First-principles data

* orthorhombic sodium mercury chloride NaHgCl3 (#62), conduction-band electrons: r2SCAN+SOC highest power factor normalised by the relaxation time at 300 K 3.2 ×10¹⁰ W/(m K² s), highest power factor normalised by the relaxation time at 600 K 7.9 ×10¹⁰ W/(m K² s), highest power factor normalised by the relaxation time at 900 K 12 ×10¹⁰ W/(m K² s)
* triclinic Ba2PdH2S10O34 (#2): r2SCAN+SOC VB spin splitting 0.00 meV, valence-band spin-splitting coefficient α 0.00 eV Å, energy separation of the spin-split conduction bands 0.00 meV, conduction-band spin-splitting coefficient α 0.00 eV Å
* monoclinic rubidium mercury gold selenide RbHgAuSe2 (#13): r2SCAN+SOC VB spin splitting 0.00 meV, valence-band spin-splitting coefficient α 0.00 eV Å, energy separation of the spin-split conduction bands 0.00 meV, conduction-band spin-splitting coefficient α 0.00 eV Å
* cubic Be4TeO3 (#215): hybrid DFT (HSE06) theoretical band gap Eg 0.65 eV
* P-1 CaGe2O5(10-1) on R-3m Bi2GeTe4(0001): r2SCAN+rVV10 with HSE06 band edges valence band step from the substrate to the film -2.40 eV, conduction band step from the substrate to the film 1.92 eV
* Sc2TeS2 (Immm), at 600 K: r2SCAN+rVV10 50% thermal conductivity accumulation frequency at 100 nm grain size 88 cm-1, 90% thermal conductivity accumulation frequency at 100 nm grain size 213 cm-1
* monoclinic strontium zinc silicide Sr3ZnSi2 (#14): DFT (r2SCAN) hole eff. mass (5° from a) 2.4 m_e, effective mass of holes in the b direction 3.0 m_e, mh at 5° to the (001) plane normal 3.5 m_e
* 4M-YSeF, yttrium interstitial (Y_i): DD-RSH-CAM (0/−1) acceptor level above the valence band 3.68 eV, (0/−1) acceptor level below the conduction band 0.03 eV
* beta-Si3N4 (#176), carbon replacing nitrogen neighboring germanium replacing silicon (C_N–Ge_Si): hybrid DFT (HSE06) (remark: some electrons of C_N–Ge_Si(-3) may be the host's own; shallow levels aren't counted) lowest stable charge state -3 e
* orthorhombic calcium zinc tungsten nitride Ca2ZnWN4 (#31): DFT (r2SCAN) (remark: has imaginary modes) phonon ω_min (imaginary modes negative) -18 cm-1, highest lattice vibrational frequency 926 cm-1, highest LO phonon frequency at Γ 925 cm-1
* Sr2Pb (Pnma): DFT (r2SCAN) shear modulus μ 16 GPa, Young's modulus E 41 GPa
* hexagonal RbAlSbH (#186): revTPSS theoretical lowest direct bandgap 1.957 eV